Simulation summary

compound	symmetry	method	result
MnCuP	Pnma	r2SCAN meta-GGA	magnetization M 0.00 Bohr magnetons per atom
CoNi9Ge2	P4/mmm	r2SCAN meta-GGA	occupation n_3d per Co atom 7.6; centre of gravity of the occupied Co 3d states with respect to the Fermi energy -3.04 eV; occupation n_3d per Ni atom 8.8; centre of gravity of the occupied Ni 3d states with respect to the Fermi energy -2.21 eV; occupation n_4s per Ge atom 1.5; centre of gravity of the occupied Ge 4s states with respect to the Fermi energy -9.90 eV